Simulation summary

Calculations on Hf2TeS6 (space group C2/m) with HSE06 + SOC yield a undoped Seebeck coefficient (900 K) of -309 μV/K.
With HSE06 + SOC, we obtain for MoSeS (space group P-6m2) a undoped Seebeck coefficient (a, 600 K) of -265 μV/K, a undoped Seebeck coefficient (a, 900 K) of -185 μV/K, a undoped Seebeck coefficient (c, 600 K) of 1014 μV/K and a undoped Seebeck coefficient (c, 900 K) of 704 μV/K.